monoclinic C6H12ClNO3 (space group P2_1, monoclinic) by r2SCAN+rVV10 => unit cell volume (46 atoms) 390.5 Å³
rhombohedral Hg3CdSe3Te (space group R3m, rhombohedral) by PET-OMAD-S (machine-learned potential) => unit cell volume (hexagonal axes) 721.7 Å³, number of formula units Z 3, volume per atom 30.07 Å³
rhombohedral Pd2MgSr (space group R-3m, rhombohedral) by HSE06 => conventional cell volume (hexagonal axes) 280.4 Å³, number of atoms in the cell 12
trigonal Ag2TeI6 (space group P-31m, trigonal) by HSE06+D3 => unit-cell volume (9 atoms) 338.3 Å³, volume per atom 37.58 Å³